HSE06 run on AlB4N5 (#82), +3% uniaxial strain along [001] finished: average transverse strain = -0.676 %